Calculated properties

1. Ni3TeO8 (space group No. 3): r2SCAN+U constant-volume heat capacity at 50 K 17 J/(mol K), constant-volume heat capacity at 100 K 70 J/(mol K), constant-volume heat capacity at 200 K 166 J/(mol K), constant-volume heat capacity at 298 K 220 J/(mol K), constant-volume heat capacity at 600 K 275 J/(mol K), constant-volume heat capacity at 1000 K 290 J/(mol K)
2. BaB4Se7 (space group No. 31): r2SCAN constant-volume heat capacity at 50 K 70 J/(mol K), constant-volume heat capacity at 100 K 140 J/(mol K), constant-volume heat capacity at 200 K 209 J/(mol K), constant-volume heat capacity at 298 K 246 J/(mol K), constant-volume heat capacity at 600 K 283 J/(mol K), constant-volume heat capacity at 1000 K 293 J/(mol K)
3. FeCo3Ga2 (space group P4/mmm): r2SCAN constant-volume heat capacity at 50 K 21.6 J/(mol K), constant-volume heat capacity at 100 K 76.8 J/(mol K), constant-volume heat capacity at 200 K 124.2 J/(mol K), constant-volume heat capacity at 298 K 137.4 J/(mol K), constant-volume heat capacity at 600 K 146.4 J/(mol K), constant-volume heat capacity at 1000 K 148.2 J/(mol K)
4. KSmP2S6 (space group No. 4): r2SCAN constant-volume heat capacity at 50 K 62 J/(mol K), constant-volume heat capacity at 100 K 127 J/(mol K), constant-volume heat capacity at 200 K 188 J/(mol K), constant-volume heat capacity at 298 K 215 J/(mol K), constant-volume heat capacity at 600 K 239 J/(mol K), constant-volume heat capacity at 1000 K 246 J/(mol K)
5. SrBi2O6 (space group No. 162): r2SCAN constant-volume heat capacity at 50 K 40.5 J/(mol K), constant-volume heat capacity at 100 K 86.4 J/(mol K), constant-volume heat capacity at 200 K 146.7 J/(mol K), constant-volume heat capacity at 298 K 180.0 J/(mol K), constant-volume heat capacity at 600 K 211.5 J/(mol K), constant-volume heat capacity at 1000 K 219.6 J/(mol K)
6. A15 V3Ga: r2SCAN constant-volume heat capacity at 50 K 15.2 J/(mol K), constant-volume heat capacity at 100 K 52.8 J/(mol K), constant-volume heat capacity at 200 K 83.6 J/(mol K), constant-volume heat capacity at 298 K 92.0 J/(mol K), constant-volume heat capacity at 600 K 97.6 J/(mol K), constant-volume heat capacity at 1000 K 99.2 J/(mol K)
7. 1T-HfSe2 (space group P-3m1): r2SCAN+rVV10 constant-volume heat capacity at 50 K 26.4 J/(mol K), constant-volume heat capacity at 100 K 52.8 J/(mol K), constant-volume heat capacity at 200 K 68.1 J/(mol K), constant-volume heat capacity at 298 K 71.7 J/(mol K), constant-volume heat capacity at 600 K 74.1 J/(mol K), constant-volume heat capacity at 1000 K 74.4 J/(mol K)
8. epsilon-Cu15Si4: r2SCAN constant-volume heat capacity at 50 K 118 J/(mol K), constant-volume heat capacity at 100 K 276 J/(mol K), constant-volume heat capacity at 200 K 403 J/(mol K), constant-volume heat capacity at 298 K 439 J/(mol K), constant-volume heat capacity at 600 K 466 J/(mol K), constant-volume heat capacity at 1000 K 471 J/(mol K)
9. CsI2Br (space group Pnma): r2SCAN+rVV10 constant-volume heat capacity at 50 K 70.8 J/(mol K), constant-volume heat capacity at 100 K 90.0 J/(mol K), constant-volume heat capacity at 200 K 97.2 J/(mol K), constant-volume heat capacity at 298 K 98.4 J/(mol K), constant-volume heat capacity at 600 K 99.6 J/(mol K), constant-volume heat capacity at 1000 K 99.6 J/(mol K)
10. SrAl4O7 (space group Pmn21): r2SCAN constant-volume heat capacity at 50 K 35 J/(mol K), constant-volume heat capacity at 100 K 80 J/(mol K), constant-volume heat capacity at 200 K 151 J/(mol K), constant-volume heat capacity at 298 K 200 J/(mol K), constant-volume heat capacity at 600 K 264 J/(mol K), constant-volume heat capacity at 1000 K 286 J/(mol K)
11. Ba4AlSbO8 (space group Cmmm): r2SCAN constant-volume heat capacity at 50 K 60 J/(mol K), constant-volume heat capacity at 100 K 141 J/(mol K), constant-volume heat capacity at 200 K 242 J/(mol K), constant-volume heat capacity at 298 K 288 J/(mol K), constant-volume heat capacity at 600 K 332 J/(mol K), constant-volume heat capacity at 1000 K 343 J/(mol K)
12. Rb3Au3Sb2 (space group No. 166): r2SCAN+rVV10 constant-volume heat capacity at 50 K 134.4 J/(mol K), constant-volume heat capacity at 100 K 175.2 J/(mol K), constant-volume heat capacity at 200 K 192.8 J/(mol K), constant-volume heat capacity at 298 K 196.0 J/(mol K), constant-volume heat capacity at 600 K 198.4 J/(mol K), constant-volume heat capacity at 1000 K 199.2 J/(mol K)